Computed values

At the diffusion Monte Carlo on cohesion (with LDA's fixed nodes) level, Ba3SiS5 (space group Pnma) shows a DMC atomization energy per atom of 4.85 eV atom⁻¹. At the diffusion Monte Carlo on cohesion (with LDA's fixed nodes) level, high-temperature hexagonal BaAl<sub>2</sub>O<sub>4</sub> shows a DMC atomization energy per atom of 6.25 eV atom⁻¹.